First-principles data

PBEsol+DMFT gives trigonal Nb2Co8NiAl (P3m1, trigonal) a largest lasting moment of a d shell in the paramagnet of 0.562 μB, a largest instantaneous moment of a d shell of 1.744 μB and a mass enhancement of the quasiparticles of 1.595.

PBEsol+DMFT gives orthorhombic ReFe2Si3 (Cmmm, orthorhombic) a largest lasting moment of a d shell in the paramagnet of 1.089 μB, a largest instantaneous moment of a d shell of 1.928 μB and a mass enhancement of the quasiparticles of 2.471.

PBEsol+DMFT gives NiTi (P31m) (-1% uniaxial strain along [0001]) a largest lasting moment of a d shell in the paramagnet of 0.300 μB, a largest instantaneous moment of a d shell of 1.659 μB and a mass enhancement of the quasiparticles of 1.320.

PBEsol+DMFT predicts that monoclinic Sr2Nb3O8 (C2/m, monoclinic) has a largest lasting moment of a d shell in the paramagnet of 0.396 μB, a largest instantaneous moment of a d shell of 1.443 μB and a mass enhancement of the quasiparticles of 1.383.

PBEsol+DMFT gives trigonal Fe2Si (P-3m1, trigonal) (-0.5% biaxial strain parallel to (0001)) a largest lasting moment of a d shell in the paramagnet of 2.286 μB and a largest instantaneous moment of a d shell of 2.562 μB.

PBEsol+DMFT gives tetragonal Hf2MoIn (P4/mmm, tetragonal) a largest lasting moment of a d shell in the paramagnet of 0.078 μB, a largest instantaneous moment of a d shell of 1.678 μB and a mass enhancement of the quasiparticles of 1.044.

PBEsol+DMFT predicts that tetragonal FePd2Pt5 (I4/mmm, tetragonal) (under 1.5 GPa pressure) has a largest lasting moment of a d shell in the paramagnet of 2.925 μB and a largest instantaneous moment of a d shell of 3.067 μB.

PBEsol+DMFT predicts that hexagonal Pd2S (P6_3/mmc, hexagonal) has a largest lasting moment of a d shell in the paramagnet of 0.040 μB, a largest instantaneous moment of a d shell of 0.828 μB and a mass enhancement of the quasiparticles of 1.089.

PBEsol+DMFT gives tetragonal YNi2B2C (I4/mmm, tetragonal) a largest lasting moment of a d shell in the paramagnet of 0.064 μB, a largest instantaneous moment of a d shell of 1.044 μB and a mass enhancement of the quasiparticles of 1.163.

PBEsol+DMFT gives La2Pd3CuGa4 (P-4m2) (-1.6% uniaxial strain along [100]) a largest lasting moment of a d shell in the paramagnet of 0.013 μB, a largest instantaneous moment of a d shell of 0.754 μB and a mass enhancement of the quasiparticles of 1.005.

PBEsol+DMFT predicts that rhombohedral YRhZnCd3 (R3m, rhombohedral) has a largest lasting moment of a d shell in the paramagnet of 0.000 μB and a largest instantaneous moment of a d shell of 1.117 μB.

PBEsol+DMFT predicts that marcasite FeTe2 (Pnnm) (at 4.5 GPa) has a largest lasting moment of a d shell in the paramagnet of 0.024 μB and a largest instantaneous moment of a d shell of 1.540 μB.

PBEsol+DMFT gives tetragonal Y4Ru3In (P4/mmm, tetragonal) a largest lasting moment of a d shell in the paramagnet of 0.134 μB, a largest instantaneous moment of a d shell of 1.488 μB and a mass enhancement of the quasiparticles of 1.104.

PBEsol+DMFT gives orthorhombic Cu2Cd2SSe3 (Cmmm, orthorhombic) (lattice parameters set to Cu2Ge2SSe3 values) a largest lasting moment of a d shell in the paramagnet of 0.023 μB, a largest instantaneous moment of a d shell of 0.418 μB and a mass enhancement of the quasiparticles of 1.008.

PBEsol+DMFT predicts that substitutional Bi on the Si site (Bi_{Si}) in hexagonal Mn3Fe2Si3 (P6_3/mcm, hexagonal) (8.33% Bi substitution) has a largest lasting moment of a d shell in the paramagnet of 3.013 μB and a largest instantaneous moment of a d shell of 3.297 μB.

PBEsol+DMFT gives substitutional Ag on the Ti site (Ag_{Ti}) (3-fold site) in hexagonal TiO (P-62m, hexagonal) (1/18 substitution) a largest lasting moment of a d shell in the paramagnet of 0.110 μB and a largest instantaneous moment of a d shell of 1.486 μB.

PBEsol+DMFT predicts that rhombohedral PtPdGe2Si2 (R-3m, rhombohedral) has a largest lasting moment of a d shell in the paramagnet of 0.011 μB, a largest instantaneous moment of a d shell of 0.797 μB and a mass enhancement of the quasiparticles of 1.005.

PBEsol+DMFT predicts that cubic VGe (P2_13, cubic) has a largest lasting moment of a d shell in the paramagnet of 0.186 μB, a largest instantaneous moment of a d shell of 1.902 μB and a mass enhancement of the quasiparticles of 1.283.

PBEsol+DMFT gives tetragonal NiCuSn4 (P4/mmm, tetragonal) a largest lasting moment of a d shell in the paramagnet of 0.045 μB, a largest instantaneous moment of a d shell of 0.950 μB and a mass enhancement of the quasiparticles of 1.075.

PBEsol+DMFT gives tetragonal VNb2 (I4/mmm, tetragonal) (lattice parameters set to VW2 values) a largest lasting moment of a d shell in the paramagnet of 0.310 μB, a largest instantaneous moment of a d shell of 1.858 μB and a mass enhancement of the quasiparticles of 1.199.

PBEsol+DMFT gives tetragonal ZnCo2In (P4/mmm, tetragonal) a largest lasting moment of a d shell in the paramagnet of 0.282 μB, a largest instantaneous moment of a d shell of 1.385 μB and a mass enhancement of the quasiparticles of 1.708.

PBEsol+DMFT predicts that tetragonal Co3Pt2Pd5 (P4/mmm, tetragonal) has a largest lasting moment of a d shell in the paramagnet of 1.846 μB and a largest instantaneous moment of a d shell of 1.994 μB.

PBEsol+DMFT predicts that delafossite PdCoO2 (under 10 GPa pressure) has a largest lasting moment of a d shell in the paramagnet of 0.068 μB, a largest instantaneous moment of a d shell of 1.024 μB and a mass enhancement of the quasiparticles of 1.198.

PBEsol+DMFT gives rhombohedral Ir3Co4 (R3m, rhombohedral) (uniaxially strained by +1% along [1-100]) a largest lasting moment of a d shell in the paramagnet of 0.919 μB, a largest instantaneous moment of a d shell of 1.666 μB and a mass enhancement of the quasiparticles of 2.012.

PBEsol+DMFT predicts that hexagonal Co4Ni3Pd (P-6m2, hexagonal) has a largest lasting moment of a d shell in the paramagnet of 1.065 μB, a largest instantaneous moment of a d shell of 1.700 μB and a mass enhancement of the quasiparticles of 2.557.

PBEsol+DMFT predicts that Sc2HfZrTi4Sb4 (Amm2) has a largest lasting moment of a d shell in the paramagnet of 0.337 μB, a largest instantaneous moment of a d shell of 1.690 μB and a mass enhancement of the quasiparticles of 1.264.

PBEsol+DMFT gives SbNiF6 (R-3) a largest lasting moment of a d shell in the paramagnet of 1.888 μB and a largest instantaneous moment of a d shell of 1.925 μB.

PBEsol+DMFT gives monoclinic Sn2MnSe3S3 (Cm, monoclinic) (+0.5% biaxial strain parallel to (001)) a largest lasting moment of a d shell in the paramagnet of 3.422 μB and a largest instantaneous moment of a d shell of 3.628 μB.

PBEsol+DMFT gives orthorhombic VGeO4 (Cmmm, orthorhombic) a largest lasting moment of a d shell in the paramagnet of 0.899 μB, a largest instantaneous moment of a d shell of 1.543 μB and a mass enhancement of the quasiparticles of 3.702.

PBEsol+DMFT predicts that a neutral vacancy on the Sc sublattice (V_{Sc}) in cubic ScNi4Au (F-43m, cubic) (cell size N_atoms = 24) has a largest lasting moment of a d shell in the paramagnet of 0.287 μB and a largest instantaneous moment of a d shell of 1.021 μB.

PBEsol+DMFT predicts that a (001)-oriented orthorhombic Pt5NiCu6 surface (Immm, orthorhombic) (d_slab = 5.7 Å) has a largest lasting moment of a d shell in the paramagnet of 0.727 μB and a largest instantaneous moment of a d shell of 1.038 μB.

PBEsol+DMFT gives tetragonal VTiTaO6 (P4_2nm, tetragonal) a largest lasting moment of a d shell in the paramagnet of 1.937 μB and a largest instantaneous moment of a d shell of 2.160 μB.